Computed values

r2SCAN+U+rVV10 predicts that chalcocyanite (copper sulfate) has a total spin moment of 0.00 μB/formula unit. r²SCAN predicts that RbGdPt4 (F-43m) has a net moment per formula unit of 7.30 μB. r²SCAN predicts that cubic Cu<sub>3</sub>Er<sub>3</sub>Sb<sub>4</sub> (I-43d, No. 220) (remark: 4f moments left out) has a total spin moment of 0.00 μB/formula unit. r2SCAN+rVV10 predicts that monoclinic V<sub>2</sub>Ca<sub>5</sub>N<sub>6</sub> (C2/m, No. 12) has a total magnetic moment of 0.00 μB per formula unit.